Ag2Fe2ZrO5 (P-1, no. 2) by PET-OMat, harmonic, at constant volume, on a structure that the potential relaxed and DFT didn't → constant-volume heat capacity C_V at 298 K (MLIP, harmonic approximation) 206 J/(mol K)